Simulation summary

Hf₂Ti₃C₄ (No. 12), spin-orbit: if heavy | the bands' velocities (r2SCAN, with PBEsol's spin-orbit correction) | r2SCAN plasma frequency: 3.41 eV
antiperovskite Lu₃InN, spin-orbit: if heavy | the bands' velocities (r2SCAN, with PBEsol's spin-orbit correction) | r2SCAN plasma frequency: 3.35 eV